Simulation summary

formula	symmetry	theory	result
monoclinic Cl5 Cs1 La1 Na1	C2/c, No. 15	r2SCAN+rVV10	unit cell volume 1119 Å³; number of formula units Z 4
Ba2CaMoO6	C2/m	PBEsol	conventional cell volume 289.2 Å³; number of atoms in the cell 20
rhombohedral Cl6 Cs1 I1	R-3, No. 148	HSE06	cell volume (hexagonal axes, Z = 3) 817.1 Å³; volume per atom 34.04 Å³
tetragonal Co4 Cu2 Nb5 Ta1	I4/mmm, No. 139	MACE-MPA-0 (machine-learned potential)	cell volume V 348.7 Å³; number of formula units Z 2
hexagonal Al1 Si1 Y1	P-62m, No. 189	PBEsol	unit-cell volume 171.0 Å³; number of formula units Z 3; volume per atom 19.00 Å³
face-centered cubic Pd	-	PBEsol	volume of the unit cell (4 atoms) 58.08 Å³
cubic In1 Na2 Tl1	F-43m, No. 216	PBE+D3(BJ)	volume of the unit cell (Z = 4) 398.0 Å³
trigonal C1 Ge3 Si4	P3m1, No. 156	PBE	conventional cell volume (Z = 1) 151.1 Å³; volume per atom 18.89 Å³
tetragonal Hf1 N4 Ti2 Zr1	P4mm, No. 99	PET-MAD-S 1.6 (machine-learned potential)	volume of the conventional unit cell 86.93 Å³; number of atoms in the cell 8
rhombohedral Ag1 N1 O3	R3m, No. 160	PBEsol	volume of the unit cell (hexagonal axes, Z = 3) 180.2 Å³
cubic Mo1 Zn3	Pm-3m, No. 221	r2SCAN	unit cell volume (Z = 1) 56.08 Å³
orthorhombic Al1 Ga2 P2 Sb1	Imm2, No. 44	PBEsol	volume of the conventional unit cell (Z = 2) 274.0 Å³; volume per atom 22.83 Å³
monoclinic Pt1 S3 Se1 Sn1	Cm, No. 8	optB88-vdW	unit cell volume (12 atoms) 275.6 Å³; volume per atom 22.97 Å³
cubic double perovskite Sr2AlNbO6	-	r2SCAN0	unit cell volume (40 atoms) 463.6 Å³
tetragonal Ga2 Th3	P4/mbm, No. 127	PBE	unit-cell volume 270.8 Å³; number of formula units Z 2
Y2Bi2Ni2ThO4	I4/mmm	r2SCAN+rVV10	volume of the conventional unit cell (Z = 2) 386.1 Å³; volume per atom 17.55 Å³
tetragonal Co1 Fe6 Ni3 Pd2	P4mm, No. 99	PBEsol	unit cell volume 139.7 Å³; number of formula units Z 1
monoclinic Dy4 Se7	Pc, No. 7	r2SCAN	volume of the conventional unit cell 529.8 Å³; number of atoms in the cell 22
tetragonal Hf4 N4 Zr1	I4/m, No. 87	SevenNet-l3i5 (machine-learned potential)	unit cell volume (Z = 2) 235.3 Å³
tetragonal Al1 Ni4	I4/m, No. 87	r2SCAN	cell volume V 109.0 Å³; number of formula units Z 2; volume per atom 10.90 Å³
trigonal K1 Na1 O4 S1	P3m1, No. 156	r2SCAN	volume of the conventional unit cell (14 atoms) 193.2 Å³; volume per atom 13.80 Å³
Ir4Pt4Cu5Ni	P1	PET-OMat-S (machine-learned potential)	unit cell volume 193.1 Å³; number of formula units Z 1
monoclinic In1 Se1 Te1	P21/c, No. 14	r2SCAN+rVV10	unit cell volume (12 atoms) 367.9 Å³
MoNi4Pd3	I4/mmm	r2SCAN	unit cell volume (16 atoms) 203.7 Å³
Na2ZrS3	C2/m	HSE06	cell volume 505.2 Å³; number of formula units Z 4; volume per atom 21.05 Å³
orthorhombic Au2 S3 Si1	Cmce, No. 64	r2SCAN+rVV10	unit cell volume (48 atoms) 1188 Å³; volume per atom 24.76 Å³
rhombohedral Hf1 O3 Sr1	R-3c, No. 167	HSE06	volume of the conventional unit cell (hexagonal axes) 411.0 Å³; number of atoms in the cell 30
tetragonal Ca3 Mg1	P4/mmm, No. 123	r2SCAN	conventional cell volume (Z = 1) 149.5 Å³
monoclinic C3 S6 Ta6 Zr1	C2/m, No. 12	r2SCAN	unit cell volume 511.7 Å³; number of formula units Z 2
orthorhombic Ag1 Cu1 Ni1 Sn1	Pmn21, No. 31	PET-OMat-S (machine-learned potential)	unit cell volume (8 atoms) 122.5 Å³; volume per atom 15.31 Å³
hexagonal Mn5 Si1	P-62m, No. 189	r2SCAN	unit cell volume (6 atoms) 63.38 Å³
tetragonal As2 Co1 O6 Ti1	I-42d, No. 122	HSE06	conventional cell volume (Z = 8) 1167 Å³; volume per atom 14.59 Å³